Calculations on Zr₅Sn₃ (space group No. 193) with r²SCAN yield a vibrational entropy (50 K) of 28.0 J/(mol K), a vibrational entropy (100 K) of 97.6 J/(mol K), a vibrational entropy (200 K) of 209.6 J/(mol K), a vibrational entropy (298 K) of 283.2 J/(mol K), a vibrational entropy (600 K) of 419.2 J/(mol K) and a vibrational entropy (1000 K) of 520.8 J/(mol K). Calculations on Zn2MnTeO6 (space group C2/c) with r2SCAN+U yield a vibrational entropy (50 K) of 13 J/(mol K), a vibrational entropy (100 K) of 49 J/(mol K), a vibrational entropy (200 K) of 129 J/(mol K), a vibrational entropy (298 K) of 197 J/(mol K), a vibrational entropy (600 K) of 347 J/(mol K) and a vibrational entropy (1000 K) of 468 J/(mol K). With r²SCAN, we obtain for Ba₃Rh₂ZrO₉ (space group No. 194) a vibrational entropy (50 K) of 30 J/(mol K), a vibrational entropy (100 K) of 102 J/(mol K), a vibrational entropy (200 K) of 242 J/(mol K), a vibrational entropy (298 K) of 354 J/(mol K), a vibrational entropy (600 K) of 586 J/(mol K) and a vibrational entropy (1000 K) of 771 J/(mol K). With r²SCAN, we obtain for Li₂BeH₄ (lithium tetrahydridoberyllate) (space group No. 14) a vibrational entropy (50 K) of 2.8 J/(mol K), a vibrational entropy (100 K) of 14.0 J/(mol K), a vibrational entropy (200 K) of 44.1 J/(mol K), a vibrational entropy (298 K) of 73.5 J/(mol K), a vibrational entropy (600 K) of 147.7 J/(mol K) and a vibrational entropy (1000 K) of 219.8 J/(mol K). Calculations on Fe₅O₈ (space group No. 12) with r2SCAN+U yield a vibrational entropy (50 K) of 10 J/(mol K), a vibrational entropy (100 K) of 46 J/(mol K), a vibrational entropy (200 K) of 140 J/(mol K), a vibrational entropy (298 K) of 229 J/(mol K), a vibrational entropy (600 K) of 424 J/(mol K) and a vibrational entropy (1000 K) of 582 J/(mol K). With r²SCAN, we obtain for MgAgAs-type LuNiSb a vibrational entropy (50 K) of 10.5 J/(mol K), a vibrational entropy (100 K) of 37.5 J/(mol K), a vibrational entropy (200 K) of 80.1 J/(mol K), a vibrational entropy (298 K) of 108.0 J/(mol K), a vibrational entropy (600 K) of 159.0 J/(mol K) and a vibrational entropy (1000 K) of 197.1 J/(mol K). With r2SCAN+U, we obtain for K₂FeF₅ (space group No. 62) a vibrational entropy (50 K) of 24.0 J/(mol K), a vibrational entropy (100 K) of 77.6 J/(mol K), a vibrational entropy (200 K) of 168.8 J/(mol K), a vibrational entropy (298 K) of 235.2 J/(mol K), a vibrational entropy (600 K) of 364.8 J/(mol K) and a vibrational entropy (1000 K) of 464.8 J/(mol K). With r²SCAN, we obtain for HfTi₂Ni₃PdAs₄ (space group No. 6) a vibrational entropy (50 K) of 25 J/(mol K), a vibrational entropy (100 K) of 101 J/(mol K), a vibrational entropy (200 K) of 241 J/(mol K), a vibrational entropy (298 K) of 340 J/(mol K), a vibrational entropy (600 K) of 524 J/(mol K) and a vibrational entropy (1000 K) of 662 J/(mol K). With r²SCAN, we obtain for CaCuSF (space group No. 129) a vibrational entropy (50 K) of 11.2 J/(mol K), a vibrational entropy (100 K) of 37.2 J/(mol K), a vibrational entropy (200 K) of 84.8 J/(mol K), a vibrational entropy (298 K) of 119.6 J/(mol K), a vibrational entropy (600 K) of 186.0 J/(mol K) and a vibrational entropy (1000 K) of 236.4 J/(mol K). With r²SCAN, we obtain for MgIn₂F₈ (space group No. 12) a vibrational entropy (50 K) of 19 J/(mol K), a vibrational entropy (100 K) of 68 J/(mol K), a vibrational entropy (200 K) of 173 J/(mol K), a vibrational entropy (298 K) of 257 J/(mol K), a vibrational entropy (600 K) of 431 J/(mol K) and a vibrational entropy (1000 K) of 568 J/(mol K). Calculations on fcc elemental silver (Ag) with r²SCAN yield a vibrational entropy (50 K) of 6.6 J/(mol K), a vibrational entropy (100 K) of 18.2 J/(mol K), a vibrational entropy (200 K) of 33.7 J/(mol K), a vibrational entropy (298 K) of 43.3 J/(mol K), a vibrational entropy (600 K) of 60.5 J/(mol K) and a vibrational entropy (1000 K) of 73.2 J/(mol K). Experiment gives Ag (Fm-3m) a standard entropy of 42.55 J/(mol K) (native silver, 298 K). With r2SCAN+U, we obtain for Ba₂GdMoO₆ (space group No. 12) a vibrational entropy (50 K) of 28 J/(mol K), a vibrational entropy (100 K) of 87 J/(mol K), a vibrational entropy (200 K) of 191 J/(mol K), a vibrational entropy (298 K) of 270 J/(mol K), a vibrational entropy (600 K) of 428 J/(mol K) and a vibrational entropy (1000 K) of 551 J/(mol K). With r2SCAN+rVV10, we obtain for CsLuCdTe₃ (space group No. 63) a vibrational entropy (50 K) of 64.8 J/(mol K), a vibrational entropy (100 K) of 142.2 J/(mol K), a vibrational entropy (200 K) of 237.6 J/(mol K), a vibrational entropy (298 K) of 295.8 J/(mol K), a vibrational entropy (600 K) of 399.0 J/(mol K) and a vibrational entropy (1000 K) of 475.2 J/(mol K). Calculations on Nb₄VS₈ (space group No. 194) with r²SCAN yield a vibrational entropy (50 K) of 13 J/(mol K), a vibrational entropy (100 K) of 62 J/(mol K), a vibrational entropy (200 K) of 187 J/(mol K), a vibrational entropy (298 K) of 290 J/(mol K), a vibrational entropy (600 K) of 499 J/(mol K) and a vibrational entropy (1000 K) of 662 J/(mol K). With r²SCAN, we obtain for Fe₅Co₃ (space group No. 229) a vibrational entropy (50 K) of 4.8 J/(mol K), a vibrational entropy (100 K) of 37.6 J/(mol K), a vibrational entropy (200 K) of 123.2 J/(mol K), a vibrational entropy (298 K) of 191.2 J/(mol K), a vibrational entropy (600 K) of 322.4 J/(mol K) and a vibrational entropy (1000 K) of 422.4 J/(mol K). With r²SCAN, we obtain for Ca2Nb2O7 (space group C2/m) a vibrational entropy (50 K) of 16 J/(mol K), a vibrational entropy (100 K) of 58 J/(mol K), a vibrational entropy (200 K) of 151 J/(mol K), a vibrational entropy (298 K) of 227 J/(mol K), a vibrational entropy (600 K) of 390 J/(mol K) and a vibrational entropy (1000 K) of 524 J/(mol K). Measurements on Ca2Nb2O7 (phase not stated) find a standard entropy of 212.4 J/(mol K) (298.15 K, low-temperature heat capacity).